Computed values

## cation-ordered rock salt Li$_{3}$NbO$_{4}$
hybrid DFT (HSE06) results
calculated band gap: 5.65 eV

## SrUO4 (space group R-3m)
DFT (r2SCAN) results
rms displacement at 298 K (Sr, c): 0.071 Å
rms displacement at 298 K (Sr, perpendicular to c): 0.074 Å
rms displacement at 298 K (U, c): 0.054 Å
rms displacement at 298 K (U, perpendicular to c): 0.061 Å
rms displacement at 298 K (O, c): 0.078 Å
rms displacement at 298 K (O, perpendicular to c): 0.083 Å